Simulation summary

Compound	Symmetry	Theory	Remark	Result
PbCdI3	P-31m	HSE06	-	calculated band gap 1.4 eV
KF3	Pnnm	r2SCAN	-	density 2.35 g/cm³; cohesive energy 2.43 eV/atom
antifluorite Na2Se	-	PET-OMat-S (machine-learned potential)	-	mean lattice thermal conductivity at 300 K 3.431 W/(m K); mean lattice thermal conductivity at 300 K with a single isotope of each element 3.464 W/(m K)
TmOs3B2	P6/mmm	r2SCAN	4f levels left out	calculated band gap 0.0 eV